Simulation summary

r²SCAN+rVV10, harmonic, at constant volume predicts that half-Heusler YPdSb (F-43m) has a harmonic heat capacity C_V at 298 K (r2SCAN) of 72.0 J/(mol K). r²SCAN, harmonic, at constant volume predicts that MgRh4Al3 (P4/mmm) has a harmonic heat capacity C_V at 298 K (r2SCAN) of 176.8 J/(mol K). r²SCAN, harmonic, at constant volume gives Li4Ti11B6O12 (P321) a harmonic heat capacity C_V at 298 K (r2SCAN) of 578 J/(mol K). r²SCAN+rVV10, harmonic, at constant volume predicts that GeIr2Se3 (P21) (element: Ge) has a harmonic heat capacity C_V at 298 K (r2SCAN) of 138.6 J/(mol K).